CaMgB14 in Imma, boron vacancy, site multiplicity 8, Wyckoff letter h, frac. coords 0 0.14 0.38
functional: r²SCAN with HSE06 band edges
zero phonon line (hole capture at charge 0): 1.04 eV
relaxation energy (hole capture at charge 0): 0.17 eV
mean phonon energy (hole capture at charge 0): 90 meV
lower bound on the Huang Rhys factor (hole capture at charge 0): 1.9
classical barrier to nonradiative capture (hole capture at charge 0): 1.13 eV
emission peak if radiative (hole capture at charge 0): 0.88 eV

Ca2VO4Cl in Pbcm, sulfur incorporated on the chlorine sublattice
functional: r²SCAN with HSE06 band edges
zero phonon line (hole capture at charge -1): 2.72 eV
relaxation energy (hole capture at charge -1): 0.92 eV
mean phonon energy (hole capture at charge -1): 38 meV
lower bound on the Huang Rhys factor (hole capture at charge -1): 23.8
classical barrier to nonradiative capture (hole capture at charge -1): 0.89 eV
emission peak if radiative (hole capture at charge -1): 1.81 eV

anti-Ruddlesden-Popper Ca4Sb2O in I4/mmm, Sb vacancy
functional: r²SCAN+rVV10 with HSE06 band edges
remark: further charges may be stable
zero phonon line (electron capture at charge +2): 0.96 eV
relaxation energy (electron capture at charge +2): 0.36 eV
mean phonon energy (electron capture at charge +2): 28 meV
lower bound on the Huang Rhys factor (electron capture at charge +2): 12.8
classical barrier to nonradiative capture (electron capture at charge +2): 0.25 eV
emission peak if radiative (electron capture at charge +2): 0.60 eV

Li2PdO2 in Immm, lithium-on-palladium antisite defect
functional: r²SCAN with HSE06 band edges
remark: further charges may be stable
zero phonon line (electron capture at charge 0): 2.35 eV
relaxation energy (electron capture at charge 0): 0.58 eV
mean phonon energy (electron capture at charge 0): 74 meV
lower bound on the Huang Rhys factor (electron capture at charge 0): 7.9
classical barrier to nonradiative capture (electron capture at charge 0): 1.34 eV
emission peak if radiative (electron capture at charge 0): 1.77 eV

ZnO, arsenic incorporated on the oxygen sublattice
functional: r²SCAN with HSE06 band edges
remark: further charges may be stable
zero phonon line (hole capture at charge -1): 2.00 eV
mean phonon energy (hole capture at charge -1): 49 meV

ScOCl in Pmmn, oxygen-on-chlorine antisite defect
functional: r²SCAN+rVV10 with HSE06 band edges
zero phonon line (electron capture at charge 0): 4.38 eV
relaxation energy (electron capture at charge 0): 1.58 eV
mean phonon energy (electron capture at charge 0): 54 meV
lower bound on the Huang Rhys factor (electron capture at charge 0): 29.3
classical barrier to nonradiative capture (electron capture at charge 0): 1.24 eV
emission peak if radiative (electron capture at charge 0): 2.80 eV

orthorhombic perovskite LaGaO3, gallium vacancy
functional: r²SCAN with HSE06 band edges
remark: further charges may be stable
zero phonon line (electron capture at charge -2): 4.07 eV
relaxation energy (electron capture at charge -2): 1.08 eV
mean phonon energy (electron capture at charge -2): 48 meV
lower bound on the Huang Rhys factor (electron capture at charge -2): 22.4
classical barrier to nonradiative capture (electron capture at charge -2): 2.08 eV
emission peak if radiative (electron capture at charge -2): 2.99 eV

CdZn4Te4S in Imm2, Ce on Cd's site
functional: r²SCAN+rVV10 with HSE06 band edges
remark: further charges may be stable
zero phonon line (hole capture at charge 0): 1.79 eV
relaxation energy (hole capture at charge 0): 0.12 eV
emission peak if radiative (hole capture at charge 0): 1.67 eV
emission width at 300 K (hole capture at charge 0): 0.19 eV

defect chalcopyrite HgAl2Se4, mercury vacancy
functional: r²SCAN with HSE06 band edges
remark: further charges may be stable
zero phonon line (electron capture at charge -1): 1.11 eV
relaxation energy (electron capture at charge -1): 0.31 eV
mean phonon energy (electron capture at charge -1): 40 meV
lower bound on the Huang Rhys factor (electron capture at charge -1): 7.8
classical barrier to nonradiative capture (electron capture at charge -1): 0.52 eV
emission peak if radiative (electron capture at charge -1): 0.81 eV

V2O3(SeO4)2 in C2/c, oxygen vacancy, Wyckoff site 8f, x = 0.15, y = 0.12, z = 0.91
functional: r²SCAN with HSE06 band edges
remark: further charges may be stable
zero phonon line (electron capture at charge +1): 2.15 eV
relaxation energy (electron capture at charge +1): 0.94 eV
mean phonon energy (electron capture at charge +1): 64 meV
lower bound on the Huang Rhys factor (electron capture at charge +1): 14.7

Al2Te5 in C2/m, aluminum vacancy
functional: r²SCAN+rVV10 with HSE06 band edges
remark: further charges may be stable
zero phonon line (electron capture at charge -1): 0.92 eV
relaxation energy (electron capture at charge -1): 0.62 eV
mean phonon energy (electron capture at charge -1): 14 meV
lower bound on the Huang Rhys factor (electron capture at charge -1): 46.0
classical barrier to nonradiative capture (electron capture at charge -1): 0.04 eV

LiScO2 in I41/amd, interstitial Li
functional: r²SCAN with HSE06 band edges
remark: further charges may be stable
zero phonon line (hole capture at charge 0): 5.27 eV
relaxation energy (hole capture at charge 0): 0.98 eV
mean phonon energy (hole capture at charge 0): 68 meV
lower bound on the Huang Rhys factor (hole capture at charge 0): 14.4
classical barrier to nonradiative capture (hole capture at charge 0): 4.71 eV
emission peak if radiative (hole capture at charge 0): 4.29 eV